DFT results

Formula, Symmetry, Case, Functional, Remark, Result
"amorphous indium-gallium-zinc-oxygen (14.3 at.% In, 14.3 at.% Ga, 14.3 at.% Zn and 57.1 at.% O)", -, oxygen self-interstitial, DFT-HSE06, this method missed its lab check; a learned potential made the glass; only 3 of 6 sites gave a value, "standard deviation over sites of the vertical charge transition level above the VBM, charge -2 to -1 0.14 eV"
FeMoO3F2, Cmcm, -, DFT-r2SCAN, -, magnetic moment 0.00 Bohr magnetons per atom
PrPm2N3, P-3m1, -, DFT-r2SCAN, 4f levels left out, ΔE_hull 3 meV per atom; ρ 7.71 g/cm3
CaFe4(PO4)4, P1, -, r²SCAN+U, -, V/N 15.3 Å3/atom